optB86b-vdW predicts that InB$_{4}$PSb$_{2}$As$_{2}$ (P1, No. 1) (remark: doubtful) has a CBM effective mass of 0.39 m₀.

DFT-r2SCAN gives BiPdSbO$_{6}$ (P312, No. 149) a CBM effective mass of 0.64 m₀.

r2SCAN+rVV10 predicts that C$_{12}$H$_{20}$N$_{14}$Ni (P$\bar{1}$, No. 2) has a CBM effective mass of 1.80 m₀.

DFT-r2SCAN gives K2SbClF6 (P1) a CBM effective mass of 1.00 m₀.

DFT-HSE06 predicts that CdHgZn$_{2}$Te$_{4}$ (Pm, No. 6) (+2.4% biaxial strain in the (001) plane) has a CBM effective mass of 0.08 m₀.

DFT-r2SCAN gives monoclinic Zn2MgSeTeS (Cm) a CBM effective mass of 0.16 m₀.

vdW-DF2 gives Sr$_{2}$AuO$_{2}$I (R$\bar{3}$m, No. 166) a CBM effective mass of 0.73 m₀.

DFT-r2SCAN predicts that K$_{2}$YNb$_{5}$O$_{15}$ (Cmmm, No. 65) has a CBM effective mass of 0.63 m₀.

DFT-r2SCAN predicts that Ba2AgF8 (Immm) has a CBM effective mass of 5.10 m₀.

LDA+U predicts that Cu$_{2}$MnTiS$_{2}$Se$_{2}$ (Fmm2, No. 42) (remark: not the ground state; doubtful) has a CBM effective mass of 1.03 m₀.

r2SCAN+rVV10 predicts that TeO2F2 (P4/mmm) has a CBM effective mass of 0.52 m₀.

r2SCAN+U gives LaUO4 (R-3m) a CBM effective mass of 15.00 m₀.

r2SCAN+rVV10 gives Tl$_{2}$CaUSe$_{4}$ (P2/m, No. 10) a CBM effective mass of 1.60 m₀.

DFT-r2SCAN predicts that ZnPuF$_{6}$ (Fm$\bar{3}$m, No. 225) has a CBM effective mass of 8.20 m₀.

DFT-PBEsol predicts that Sr$_{2}$CaMoO$_{6}$ (C2/m, No. 12) has a CBM effective mass of 0.98 m₀.

GLLB-SC gives CuCNS (P63mc) (remark: doubtful) a CBM effective mass of 0.83 m₀.